Calculated properties

CuPt-ordered AlGaAs2 (R3m)
functional: PBEsol
volume of the unit cell (hexagonal axes): 276.0 Å³
number of formula units Z: 3
volume per atom: 23.00 Å³

tetragonal SeTl
functional: PBEsol
volume of the unit cell (Z = 8): 441.0 Å³